KPuCl5 in C2/c by r²SCAN+U -> conventional cell volume 964.0 Å³, number of formula units Z 4
orthorhombic Ti₆WIr₅ in Cmmm by r²SCAN -> conventional cell volume (Z = 2) 358.7 Å³
tetragonal FeCo₂Cu in P4/mmm by EAM (force field) -> conventional cell volume 45.78 Å³, number of formula units Z 1
trigonal Ga₆P₃As₂Sb in P3m1 by PBEsol -> conventional cell volume (12 atoms) 267.2 Å³
orthorhombic ordered Sn₀.₂₅Si₀.₂₅Ge₀.₅ in Fmm2 by PBEsol -> conventional cell volume 419.2 Å³, number of atoms in the cell 16
monoclinic Ba₃Sc₂Bi₄ in C2/m by SevenNet-l3i5 (machine-learned potential) -> conventional cell volume (18 atoms) 683.1 Å³
CSe in Pnma by HSE06+D3 -> conventional cell volume (Z = 4) 263.2 Å³
cubic La₃CrO in Pm3̄m by MACE-MPA-0 (machine-learned potential) -> conventional cell volume 133.1 Å³, number of formula units Z 1
triclinic BaIn₂SiSe₂S₄ in P1 by HSE06+D3 -> conventional cell volume 250.2 Å³, number of atoms in the cell 10
triclinic Mg₂In₅Ga₂ in P1̄ by r²SCAN -> conventional cell volume (9 atoms) 213.8 Å³, volume per atom 23.76 Å³
rhombohedral AuNi₂IO₆ in R3 by PET-OMat-S (machine-learned potential) -> conventional cell volume (hexagonal axes) 362.7 Å³, number of atoms in the cell 30, volume per atom 12.09 Å³
tetragonal SnO₂ in P4₂/nmc by LAK -> conventional cell volume (6 atoms) 70.48 Å³, volume per atom 11.75 Å³
tetragonal Li₃Ti₄O₈ in P4̄m2 by r²SCAN -> conventional cell volume (15 atoms) 137.7 Å³
trigonal AuCuSn₂ in P312 by PBEsol -> conventional cell volume (12 atoms) 245.3 Å³, volume per atom 20.44 Å³
monoclinic SrBe₄O₅ in C2/c by r²SCANh -> conventional cell volume 1140 Å³, number of atoms in the cell 120, volume per atom 9.500 Å³
orthorhombic Li₂BaTe₂ in Pnma by r²SCAN+rVV10 -> conventional cell volume 577.4 Å³, number of atoms in the cell 20, volume per atom 28.87 Å³
cubic Ir₂N in Fm3̄m by PBEsol -> conventional cell volume 149.3 Å³, number of formula units Z 4
orthorhombic Sr₂IrO₄ in Pbam by r²SCAN -> conventional cell volume (14 atoms) 197.3 Å³
rhombohedral Fe₅NiO₈ in R3̄m by PBE (remark: not the ground state) -> conventional cell volume (hexagonal axes) 451.2 Å³, number of atoms in the cell 42, volume per atom 10.74 Å³
Mg4ZrN4 in P-43m by PBE -> conventional cell volume (Z = 1) 120.7 Å³
Sr2VWO6 in Fm-3m by HSE06 (remark: not the ground state; doubtful) -> conventional cell volume (Z = 4) 499.5 Å³
BaSrHfSnO6 in F-43m by PET-OMAD-S (machine-learned potential) -> conventional cell volume (Z = 4) 554.2 Å³
tetragonal LaZnIn₃ in I4mm by r²SCAN -> conventional cell volume (10 atoms) 249.8 Å³, volume per atom 24.98 Å³
rhombohedral Nb₃WS₈ in R3̄m by rev-vdW-DF2 -> conventional cell volume (hexagonal axes) 684.8 Å³, number of formula units Z 3, volume per atom 19.02 Å³